compound & space group & functional & result \\
\hline
Zn$_{3}$AuBa$_{3}$ & C2/m, monoclinic & DFT (r2SCAN) & orbital-resolved DOS at E$_{F}$ for Ba 5d (eV⁻¹ per Ba atom) 1.11; orbital-resolved DOS at E$_{F}$ for Au 5d (eV⁻¹ per Au atom) 0.054; orbital-resolved DOS at E$_{F}$ for Zn 3d (eV⁻¹ per Zn atom) 0.005 \\
Y6GaBi2 & P-62m & r²SCAN+rVV10 & orbital-resolved DOS at E$_{F}$ for Y 4d (eV⁻¹ per Y atom) 0.87; orbital-resolved DOS at E$_{F}$ for Ga 4s (eV⁻¹ per Ga atom) 0.037; orbital-resolved DOS at E$_{F}$ for Ga 4p (eV⁻¹ per Ga atom) 0.20; orbital-resolved DOS at E$_{F}$ for Bi 6s (eV⁻¹ per Bi atom) 0.008; orbital-resolved DOS at E$_{F}$ for Bi 6p (eV⁻¹ per Bi atom) 0.075 \\
Pt$_{6}$Co$_{2}$V & Fmmm, orthorhombic & DFT (r2SCAN) & orbital-resolved DOS at E$_{F}$ for V 3d (eV⁻¹ per V atom) 1.05; orbital-resolved DOS at E$_{F}$ for Co 3d (eV⁻¹ per Co atom) 0.73; orbital-resolved DOS at E$_{F}$ for Pt 5d (eV⁻¹ per Pt atom) 0.37 \\
SrTi2Sb2O & P4/mmm & DFT (r2SCAN) & orbital-resolved DOS at E$_{F}$ for Sr 4d (eV⁻¹ per Sr atom) 0.031; orbital-resolved DOS at E$_{F}$ for Ti 3d (eV⁻¹ per Ti atom) 0.14; orbital-resolved DOS at E$_{F}$ for Sb 5s (eV⁻¹ per Sb atom) 0.001; orbital-resolved DOS at E$_{F}$ for Sb 5p (eV⁻¹ per Sb atom) 0.13; orbital-resolved DOS at E$_{F}$ for O 2p (eV⁻¹ per O atom) 0.015 \\
Sr3AgSn2 & Pnma & DFT (r2SCAN) & orbital-resolved DOS at E$_{F}$ for Sr 4d (eV⁻¹ per Sr atom) 0.44; orbital-resolved DOS at E$_{F}$ for Ag 4d (eV⁻¹ per Ag atom) 0.11; orbital-resolved DOS at E$_{F}$ for Sn 5s (eV⁻¹ per Sn atom) 0.011; orbital-resolved DOS at E$_{F}$ for Sn 5p (eV⁻¹ per Sn atom) 1.44 \\
NiPd5Al6 & Immm & DFT (r2SCAN) & orbital-resolved DOS at E$_{F}$ for Ni 3d (eV⁻¹ per Ni atom) 0.49; orbital-resolved DOS at E$_{F}$ for Pd 4d (eV⁻¹ per Pd atom) 0.19; orbital-resolved DOS at E$_{F}$ for Al 3p (eV⁻¹ per Al atom) 0.28 \\
Pt$_{2}$Pd$_{5}$Mo & Pbam, orthorhombic & DFT (r2SCAN) & orbital-resolved DOS at E$_{F}$ for Mo 4d (eV⁻¹ per Mo atom) 1.61; orbital-resolved DOS at E$_{F}$ for Pd 4d (eV⁻¹ per Pd atom) 0.63; orbital-resolved DOS at E$_{F}$ for Pt 5d (eV⁻¹ per Pt atom) 0.72 \\
NiSn & P6/mmm & DFT (r2SCAN) & orbital-resolved DOS at E$_{F}$ for Ni 3d (eV⁻¹ per Ni atom) 0.61; orbital-resolved DOS at E$_{F}$ for Sn 5s (eV⁻¹ per Sn atom) 0.11; orbital-resolved DOS at E$_{F}$ for Sn 5p (eV⁻¹ per Sn atom) 0.46 \\
CoLa$_{2}$N$_{3}$ & Immm, orthorhombic & DFT (r2SCAN) & orbital-resolved DOS at E$_{F}$ for La 5d (eV⁻¹ per La atom) 0.078; orbital-resolved DOS at E$_{F}$ for La 4f (eV⁻¹ per La atom) 0.027; orbital-resolved DOS at E$_{F}$ for Co 3d (eV⁻¹ per Co atom) 0.73; orbital-resolved DOS at E$_{F}$ for N 2p (eV⁻¹ per N atom) 0.16 \\
ordered LaPt$_{2}$Sb$_{0.5}$As$_{1.5}$ & P$\bar{4}$m2, tetragonal & DFT (r2SCAN) & orbital-resolved DOS at E$_{F}$ for As 4p (eV⁻¹ per As atom) 0.24 \\
AuFeBr$_{5}$ & C2/c, monoclinic & r²SCAN+U+rVV10 & orbital-resolved DOS at E$_{F}$ for Fe 3d (eV⁻¹ per Fe atom) 0.045; orbital-resolved DOS at E$_{F}$ for Au 5d (eV⁻¹ per Au atom) 0.15; orbital-resolved DOS at E$_{F}$ for Br 4p (eV⁻¹ per Br atom) 0.060 \\
Ni$_{3}$ScSi$_{2}$ & C2/m, monoclinic & DFT (r2SCAN) & orbital-resolved DOS at E$_{F}$ for Sc 3d (eV⁻¹ per Sc atom) 0.61; orbital-resolved DOS at E$_{F}$ for Ni 3d (eV⁻¹ per Ni atom) 0.50; orbital-resolved DOS at E$_{F}$ for Si 3p (eV⁻¹ per Si atom) 0.33 \\
Sr2Au9Al3 & C2/c & DFT (r2SCAN) & orbital-resolved DOS at E$_{F}$ for Sr 4d (eV⁻¹ per Sr atom) 0.39; orbital-resolved DOS at E$_{F}$ for Au 5d (eV⁻¹ per Au atom) 0.090; orbital-resolved DOS at E$_{F}$ for Al 3p (eV⁻¹ per Al atom) 0.51 \\
Ga$_{2}$Ru$_{2}$LaB & P4/mmm, tetragonal & DFT (r2SCAN) & orbital-resolved DOS at E$_{F}$ for La 5d (eV⁻¹ per La atom) 0.30; orbital-resolved DOS at E$_{F}$ for La 4f (eV⁻¹ per La atom) 0.052; orbital-resolved DOS at E$_{F}$ for Ru 4d (eV⁻¹ per Ru atom) 0.31; orbital-resolved DOS at E$_{F}$ for Ga 4s (eV⁻¹ per Ga atom) 0.024; orbital-resolved DOS at E$_{F}$ for Ga 4p (eV⁻¹ per Ga atom) 0.15; orbital-resolved DOS at E$_{F}$ for B 2p (eV⁻¹ per B atom) 0.032 \\
Ag6ZnAl & P4/mmm & DFT (r2SCAN) & orbital-resolved DOS at E$_{F}$ for Ag 4d (eV⁻¹ per Ag atom) 0.047; orbital-resolved DOS at E$_{F}$ for Zn 3d (eV⁻¹ per Zn atom) 0.004; orbital-resolved DOS at E$_{F}$ for Al 3p (eV⁻¹ per Al atom) 0.59 \\
RhSc$_{2}$ & Fd$\bar{3}$m, cubic & DFT (r2SCAN) & orbital-resolved DOS at E$_{F}$ for Sc 3d (eV⁻¹ per Sc atom) 1.11; orbital-resolved DOS at E$_{F}$ for Rh 4d (eV⁻¹ per Rh atom) 0.18 \\